First-principles data

1. In2GeSe (I-42d): r2SCAN+rVV10 minimum swap energy ΔE_swap over pairs of unlike atoms 1.50 eV